Calculated properties

CdInSbTe (space group R3m, rhombohedral) | HSEsol | volume: 34.0 Å³ per atom
YAgAl (space group P-6m2) | PET-OMAD-S (machine-learned potential) | volume: 21.0 Å³ per atom